| compound | symmetry | theory | result | experimental value |
|---|---|---|---|---|
| K2Ca3Si3O10 | C2/c | DFT-r2SCAN | phonon cutoff frequency 1091 cm⁻¹; maximum longitudinal phonon frequency at the Gamma point 1091 cm⁻¹; mean vibrational frequency 407 cm⁻¹; Debye temperature from the mean phonon frequency 781 K; maximum phonon gap 164 cm⁻¹; zero-point energy 75.8 meV per atom | - |
| MoN$_2$ (molybdenum dinitride) | P6$_3$/mmc | DFT-r2SCAN | phonon cutoff frequency 1124 cm⁻¹; mean vibrational frequency 547 cm⁻¹; Debye temperature from the mean phonon frequency 1050 K; maximum phonon gap 237 cm⁻¹; zero-point energy 101.8 meV per atom; constant-volume specific heat capacity at 298 K 0.356 J/(g K) | - |
| C$_{10}$H$_{10}$MnN$_8$O$_6$ | P-1 | r²SCAN+rVV10 | phonon cutoff frequency 3465 cm⁻¹; maximum longitudinal phonon frequency at the Gamma point 3465 cm⁻¹; mean vibrational frequency 1001 cm⁻¹; Debye temperature from the mean phonon frequency 1921 K; maximum phonon gap 1198 cm⁻¹; zero-point energy 186.2 meV per atom | - |
| ZnTe (zinc telluride) | - | r²SCAN+rVV10 | phonon cutoff frequency 207 cm⁻¹; maximum longitudinal phonon frequency at the Gamma point 207 cm⁻¹; mean vibrational frequency 129 cm⁻¹; Debye temperature from the mean phonon frequency 247 K; maximum phonon gap 19 cm⁻¹; zero-point energy 24.0 meV per atom | zone-centre LO phonon = 205 cm⁻¹ (zincblende, 300 K), Debye temperature = 223 K (zincblende, from elastic constants, low-temperature limit) |
| MgBeSi$_2$As$_4$ | I-4 | DFT-r2SCAN | phonon cutoff frequency 482 cm⁻¹; maximum longitudinal phonon frequency at the Gamma point 482 cm⁻¹; mean vibrational frequency 259 cm⁻¹; Debye temperature from the mean phonon frequency 497 K; maximum phonon gap 87 cm⁻¹; zero-point energy 48.2 meV per atom | - |
| orthorhombic Sr₂ScAlS₅ | Cmc2₁, no. 36 | DFT-r2SCAN | phonon cutoff frequency 522 cm⁻¹; maximum longitudinal phonon frequency at the Gamma point 522 cm⁻¹; mean vibrational frequency 213 cm⁻¹; Debye temperature from the mean phonon frequency 408 K; maximum phonon gap 36 cm⁻¹; zero-point energy 39.6 meV per atom | - |
| HfPdAs | P-62m | DFT-r2SCAN | phonon cutoff frequency 245 cm⁻¹; mean vibrational frequency 132 cm⁻¹; Debye temperature from the mean phonon frequency 254 K; maximum phonon gap 18 cm⁻¹; zero-point energy 24.6 meV per atom; constant-volume specific heat capacity at 298 K 0.200 J/(g K) | - |
| LaGa$_3$(BO$_3$)$_4$ | R32 | DFT-r2SCAN | phonon cutoff frequency 1446 cm⁻¹; maximum longitudinal phonon frequency at the Gamma point 1446 cm⁻¹; mean vibrational frequency 533 cm⁻¹; Debye temperature from the mean phonon frequency 1023 K; maximum phonon gap 165 cm⁻¹; zero-point energy 99.1 meV per atom | - |
| CuBe2GaTe4 | I-42m | r²SCAN+rVV10 | phonon cutoff frequency 482 cm⁻¹; maximum longitudinal phonon frequency at the Gamma point 482 cm⁻¹; mean vibrational frequency 203 cm⁻¹; Debye temperature from the mean phonon frequency 390 K; maximum phonon gap 143 cm⁻¹; zero-point energy 37.8 meV per atom | - |
| ordered GaSb$_{0.25}$As$_{0.75}$ | P-43m | r²SCAN+rVV10 | phonon cutoff frequency 273 cm⁻¹; maximum longitudinal phonon frequency at the Gamma point 273 cm⁻¹; mean vibrational frequency 172 cm⁻¹; Debye temperature from the mean phonon frequency 331 K; maximum phonon gap 0 cm⁻¹; zero-point energy 32.1 meV per atom | - |
| LaCuMgS$_3$ | P2$_1$/m | DFT-r2SCAN | phonon cutoff frequency 341 cm⁻¹; maximum longitudinal phonon frequency at the Gamma point 341 cm⁻¹; mean vibrational frequency 187 cm⁻¹; Debye temperature from the mean phonon frequency 359 K; maximum phonon gap 0 cm⁻¹; zero-point energy 34.8 meV per atom | - |
| YCuSe$_2$ | C2/m | DFT-r2SCAN | phonon cutoff frequency 242 cm⁻¹; maximum longitudinal phonon frequency at the Gamma point 235 cm⁻¹; mean vibrational frequency 137 cm⁻¹; Debye temperature from the mean phonon frequency 262 K; maximum phonon gap 0 cm⁻¹; zero-point energy 25.4 meV per atom | - |
| Zr$_3$Ni$_4$Bi$_4$ | I-42m | DFT-r2SCAN | phonon cutoff frequency 239 cm⁻¹; maximum longitudinal phonon frequency at the Gamma point 239 cm⁻¹; mean vibrational frequency 152 cm⁻¹; Debye temperature from the mean phonon frequency 292 K; maximum phonon gap 8 cm⁻¹; zero-point energy 28.3 meV per atom | - |